Formula  Space group  Functional  Hydrostatic bulk modulus [GPa]
Ta3InO9  P2_1/m, monoclinic  r2SCAN  120